[DFT-r2SCAN] NiAsSe (P213): room-temperature resistivity = 23.0 μΩ·cm
[DFT-r2SCAN] MgZrCu (P4/nmm): room-temperature resistivity = 14.6 μΩ·cm
[DFT-r2SCAN] hexagonal Ga2Ni3Sc (P6_3/mmc): room-temperature resistivity = 12.0 μΩ·cm
[DFT-r2SCAN] cubic Be4CuNi3 (Im-3m): room-temperature resistivity = 8.4 μΩ·cm
[DFT-PBEsol] orthorhombic AlAgRuMo5 (Pmm2): room-temperature resistivity = 54.6 μΩ·cm
[PBEsol+SOC] rhombohedral PtTe (R-3m): room-temperature resistivity = 15.0 μΩ·cm
[DFT-r2SCAN] tetragonal AlSc2CaO (P4/mmm): room-temperature resistivity = 32.4 μΩ·cm
[DFT-r2SCAN] Zr3IrAu2Zn3 (P-62m): room-temperature resistivity = 52.2 μΩ·cm